[r²SCAN+rVV10] LaRhBi2 (C2/c): nearest neighbours (Rh–Bi) = 2.66 Å, nearest neighbours (La–Rh) = 3.22 Å
[r²SCAN] HfPdAs (I4/mmm, tetragonal): field gradient Vzz (Hf) = -11.9 ×10²¹ V/m², field gradient's asymmetry (Hf) = 0.00, quadrupole coupling size (Hf) = 970 MHz, highest NQR line (Hf) = 208 MHz, field gradient Vzz (As) = 5.96 ×10²¹ V/m², field gradient's asymmetry (As) = 0.00